1. trigonal K2Sb2TiS6 (P-3): MACE-MPA-0 (machine-learned potential) cell volume V 293.7 Å³, number of atoms in the cell 11, volume per atom 26.70 Å³
2. Cu2HgO4 (C2/m): DFT (r2SCAN) unit-cell volume 200.8 Å³, number of formula units Z 2, volume per atom 14.34 Å³
3. TiVGeSi3 (C2): PET-OMAD-S (machine-learned potential) unit-cell volume (Z = 2) 162.6 Å³, volume per atom 13.55 Å³
4. cubic intermetallic TaMoW2 (Fm-3m): LAK cell volume 270.9 Å³, number of formula units Z 4
5. triclinic PtPd3Se4S4 (P-1): MACE-MPA-0 (machine-learned potential) (remark: doubtful: it relaxed to a cell whose proportions differ from the given one's by over 8%) unit cell volume (12 atoms) 282.2 Å³, volume per atom 23.52 Å³
6. tetragonal Cu8Ca4SiGeAs6 (I-42m): hybrid DFT (HSE06) conventional cell volume (40 atoms) 701.9 Å³
7. tetragonal digallium trisulfide (Ga2S3) (I4cm): DFT (r2SCAN) unit cell volume 975.6 Å³, number of atoms in the cell 40
8. cubic Pa15GeN16 (Im-3m): DFT-PBEsol unit-cell volume 940.2 Å³, number of atoms in the cell 64
9. orthorhombic intermetallic La2PdIrAl4 (Amm2): BEEF-vdW volume of the conventional unit cell (16 atoms) 341.1 Å³
10. orthorhombic HgLi2SiS2Se2 (Fmm2): DFT-PBEsol volume of the conventional unit cell (Z = 4) 700.3 Å³
11. orthorhombic tungsten(IV) telluride: PBE+D3(BJ) conventional cell volume 297.3 Å³, number of formula units Z 4
12. orthorhombic Hg4BeSe3S2 (Imm2): PET-OMat-S (machine-learned potential) cell volume 522.3 Å³, number of atoms in the cell 20
13. TbVO4 (I41/amd): DFT-PBEsol cell volume 318.7 Å³, number of atoms in the cell 24
14. tetragonal Ge4AsP3 (I4mm): DFT (LDA) unit cell volume 284.0 Å³, number of formula units Z 2
15. trigonal InBNP (P3m1): DFT-PBEsol unit cell volume 54.83 Å³, number of formula units Z 1
16. tetragonal thallium beryllium sulfide Tl2Be5S6 (P-4m2): DFT (r2SCAN) volume of the unit cell (13 atoms) 234.4 Å³, volume per atom 18.03 Å³
17. rhombohedral intermetallic CePt8 (R32): DFT (r2SCAN) unit cell volume (hexagonal axes) 927.2 Å³, number of formula units Z 6
18. triclinic strontium silver plutonium chloride SrAg2PuCl8 (P-1): r2SCAN+rVV10 unit-cell volume (Z = 1) 327.5 Å³, volume per atom 27.29 Å³
19. MgHg2WN4 (I-42m): PET-MAD-S 1.6 (machine-learned potential) conventional cell volume (16 atoms) 240.2 Å³, volume per atom 15.01 Å³
20. tetragonal intermetallic Ti3Mo2Cu (P4/mmm): optB88-vdW volume of the unit cell 92.62 Å³, number of atoms in the cell 6
21. MgZnO2 (R3m): PBE+D3 volume of the unit cell (hexagonal axes) 147.3 Å³, number of formula units Z 3, volume per atom 12.28 Å³
22. cubic silver iridium bromide Ag2IrBr6 (Fm-3m): DFT (r2SCAN) volume of the unit cell 972.0 Å³, number of atoms in the cell 36
23. orthorhombic ordered In0.25Ga0.75N (Pmm2): DFT-PBEsol unit cell volume (8 atoms) 98.36 Å³
24. thortveitite-type scandium pyrosilicate: PET-MAD-S 1.6+D3(BJ) (machine-learned potential) volume of the conventional unit cell (Z = 2) 251.3 Å³